Simulation summary

compound  space group  system  theory  remark  result  measured
InSb₂Se₃  P3̄m1  -  r2SCAN+rVV10  -  interband contribution to ε2 at 0.5 eV 5.5; interband contribution to ε2 at 0.75 eV 2.8; interband contribution to ε2 at 1 eV 5.7; interband contribution to ε2 at 1.25 eV 8.6; interband contribution to ε2 at 1.5 eV 12; interband contribution to ε2 at 2 eV 16  -
TaMnFeSn  F-43m  -  r²SCAN  -  highest lattice vibrational frequency 254 cm-1; ⟨ωph⟩ 168 cm-1; Debye temperature θD from the average phonon frequency 323 K; largest phonon DOS gap 21 cm-1; phonon zero-point energy EZP 31.3 meV per atom; specific heat at constant volume at 298 K 0.229 J/g·K  -
rock-salt calcium selenide  -  selenium-site fluorine (F_Se)  r2SCAN+rVV10 with HSE06 band edges  -  (+/0) charge transition level above the VBM 2.71 eV; (+/0) charge transition level below the CBM 0.25 eV  -
Sn₃La₆O₂  I4/mmm  -  r²SCAN  -  unscreened Drude plasma frequency ħω_p 2.21 eV; minimum unscreened ħω_p over polarizations 1.01 eV; energy of the lowest-lying plasmon 12.60 eV; solar absorptance at zero transmittance 56 %; visible transmittance T_vis at a film thickness of 10 nm 37 %; hyperbolic bandwidth 0.00 eV  -
Ta4AlC3  P63/mmc  -  r²SCAN  -  (1/ρ)(dρ/dT) at room temperature 0.41 % per K; 77 K resistivity 6.5 uOhm cm; ρ_wire (8 nm, 300 K, best of three axes) 61 uOhm cm; current-weighted MFP at room temperature 3.8 nm; Drude scattering time τ at room temperature 8.0 fs; Wiedemann–Franz estimate of κe at room temperature 15 W/(m K)  -
TaCo3Ga2  P-3m1  -  r²SCAN  -  volume-specific absorption cross-section σ_abs/V of a small sphere in H₂O (400–700 nm) 8.2 μm²/μm³; volume-specific absorption cross-section σ_abs/V of a small sphere in H₂O (700–1350 nm) 3.2 μm²/μm³  -
Sn₂Li₇  Cmmm  -  r²SCAN  metallic, and in good metals electrons carry most of the heat  Pugh ratio (K/G) 1.10; longitudinal sound velocity vL 4.63 km/s; vt 2.97 km/s; average sound speed v_avg 3.26 km/s; Debye temperature (ΘD) 373 K; minimum lattice contribution to the thermal conductivity 0.87 W/(m K)  -
AuRuBa₂N  P4/mmm  -  r2SCAN+rVV10  -  average partial charge on barium by Bader partitioning 1.26 e; average partial charge on ruthenium by Bader partitioning -0.16 e; average partial charge on gold by Bader partitioning -1.01 e; average partial charge on nitrogen by Bader partitioning -1.36 e  -
CsC₄O₃N₂H₄I  P1̄  -  r²SCAN  -  45 component of the elastic stiffness tensor in Voigt notation 0.3 GPa; 46 component of the elastic stiffness tensor in Voigt notation 1.1 GPa; 56 component of the elastic stiffness tensor in Voigt notation 0.1 GPa  -
TiTaVO6  P-421m  -  HSE  -  theoretical minimum direct band gap 2.44 eV  -
Bi₂RhCa  P4/nmm  -  GGA-PBEsol  -  crystal density 9.46 g/cc; E_compound − E_competing phases 16 meV per atom; density of states at the Fermi level 0.76 per eV per atom  -
blue gold (In₂Au)  -  gold-site yttrium (Y_Au), 1 of 8 replaced  GGA-PBEsol  doubtful  near-Fermi-level density of states (DOS, window half-width ≈ 0.4 eV) 0.360 states/eV per atom  -
Cu₄RhY  Cmmm  -  r²SCAN  -  volume-specific absorption cross-section σ_abs/V of a small sphere in H₂O (400–700 nm) 16 μm²/μm³; volume-specific absorption cross-section σ_abs/V of a small sphere in H₂O (700–1350 nm) 3.6 μm²/μm³  -
Al₃Hf₁₁B₁₆  P6̄m2  -  r²SCAN  -  crystal density 10.33 g/cc; E_compound − E_competing phases 25 meV per atom; cohesive energy of the solid 6.92 eV per atom; density of states at the Fermi level 0.21 per eV per atom  -
InSiTe₃  C2/m  tellurium-site nitrogen (N_Te), crystallographic position 8j, x/a = 0.24, y/b = 0.17, z/c = 0.74  HSE  -  (+/-) charge transition level above the VBM 0.79 eV; (+/-) charge transition level below the CBM 0.30 eV  -
L12 Pt₃Cr  Pm3̄m  -  BEEF-vdW  -  near-Fermi-level density of states (DOS, window half-width ≈ 0.2 eV) 1.359 states/eV per atom; degree of spin polarisation around EF 54.07 %; maximum local spin moment 2.889 Bohr magnetons  ordered moment = 2.22 μB (for Cr, 300 K, ordered alloy)